Computed values

## NaGa2VO6 [No. 15]
r2SCAN shifted to the HSE06 gap results
RI (long-wavelength limit): 1.85
clamped-ion dielectric permittivity ε(∞): 3.42
real refractive index (589 nm): 1.89
Δn (long-wavelength limit): 0.024
birefringence at a wavelength of 589 nm: 0.027
Abbe's number: 27

## NaBaZrF7 [No. 62]
r2SCAN results
root-mean-square displacement of Na along one axis at 0 K: 0.068 Å
root-mean-square displacement of Ba along one axis at 0 K: 0.038 Å
root-mean-square displacement of Zr along one axis at 0 K: 0.036 Å
root-mean-square displacement of F along one axis at 0 K: 0.065 Å

## orthorhombic Pd2B(110)/trigonal Te(10-10) interface
r2SCAN+rVV10 results
remark: this method failed a lab check: work of separation
W_sep: 1.23 J m-2

## HgZnS2 [No. 31]
r2SCAN+SOC results
remark: The undoped crystal's own electrons and holes change the coefficient by 10 μV/K or more up to 10¹⁸ per cm³ at 900 K, and the second set's often at heavier doping and lower temperature too. Those values hang on the gap, and on giving electrons and holes the same relaxation time. r2SCAN usually makes a gap too narrow. HSE06 gives these bands a gap of 1.48 eV
Seebeck coefficient Sa of the undoped material at 600 K: -245 uV/K
Seebeck coefficient Sa of the undoped material at 900 K: -171 uV/K
Seebeck tensor component Sbb at 600 K without doping: -734 uV/K
Seebeck tensor component Sbb at 900 K without doping: -479 uV/K
intrinsic Seebeck coefficient along the c axis at 600 K: -555 uV/K
intrinsic Seebeck coefficient along the c axis at 900 K: -356 uV/K

## Cu2ZnGaTe4 [No. 42]
r2SCAN results
a-axis lattice constant: 8.437 Å
cell length b: 8.441 Å
c-axis lattice parameter: 12.11 Å
mass density: 5.949 g/cm^3
average nearest-neighbour interatomic distance: 2.577 Å

## Li3GdSb2 [No. 164]
r2SCAN results
mean on-site interatomic force constant (IFC) for Li: 40 N/m
mean on-site interatomic force constant (IFC) for Gd: 83 N/m
mean on-site interatomic force constant (IFC) for Sb: 90 N/m

## ZnPd2Ag [No. 225], in the unit cell of MgPd2Ag
r2SCAN results
average nearest-neighbour interatomic distance: 2.741 Å
⟨d⟩ from the Zn site to its 8 NNs: 2.741 Å

## PdInGa5 [No. 123]
r2SCAN results
remark: elastically unstable
stiffness coefficient c11: 83.8 GPa
stiffness coefficient c12: 48.2 GPa
stiffness coefficient c13: 55.9 GPa
stiffness coefficient c33: 81.6 GPa
stiffness coefficient c44: -23.3 GPa
stiffness coefficient c66: 9.8 GPa

## La4CoNi2 [No. 12]
r2SCAN results
volume: 26.0 A^3/atom

## YCrO4 [I4122]
r2SCAN+U results
electron density-of-states effective mass: 5.9 m₀
effective DOS Nc (T = 300 K): 3.6e+20 cm⁻³
energy of the next same-spin conduction band above the lowest conduction band: 0.26 eV
exchange splitting between the conduction band minima of the two spin channels: 0.65 eV
valence-band hole effective mass: 5.7 m₀
density of states effective mass of holes: 8.5 m₀

## Ba2IrO4 [No. 142]
r2SCAN results
dNN(Ir–O): 2.01 Å
dNN(Ba–O): 2.67 Å

## CaMg2Sb2 [No. 164]
LDA results
effective mass of electrons: 0.30 m₀

## Ba5Mo2N7 [No. 2]
r2SCAN results
mass density: 5.68 g/cm^3
formation energy with respect to competing phases: -6 meV per atom
cohesive energy: 4.99 eV per atom

## SrGa2Se2S2 [Cccm], at 300 K
r2SCAN+rVV10 results
median group velocity of heat-carrying phonons along the direction of highest thermal conductivity: 1.6 km s⁻¹
median lifetime of the phonons responsible for heat conduction along the easiest heat-flow direction: 11 ps

## Ca4(CN2)N2 [No. 62], N self-interstitial (N_i)
HSE06 results
(+2/+1) double donor level above the valence band: 0.01 eV
(+2/+1) double donor level below the conduction band: 2.78 eV
(+1/0) donor level above the valence band: 1.05 eV
(+1/0) donor level below the conduction band: 1.74 eV
(0/-1) acceptor level above the valence band: 1.84 eV
(0/-1) acceptor level below the conduction band: 0.95 eV

## CuMg14FeO16 [No. 123]
r2SCAN+U results
magnetization: 0.14 T
spin polarization of the density of states at the Fermi level: 5 %